cubic SmRh(100)/monoclinic yttrium disilicate (110) interface | r2SCAN+rVV10 | shortest interatomic distance across the interface 2.09 Å | interface dipole 0.81 eV